With PBE+D3(BJ), we obtain for monoclinic Zr₄Se₃S₅ in Cm, No. 8 a unit-cell volume (24 atoms) of 549.5 Å³. With DFT (r2SCAN), we obtain for SrBi2S6 in P-31m a unit-cell volume of 253.5 Å³, a number of atoms in the cell of 9 and a volume per atom of 28.17 Å³.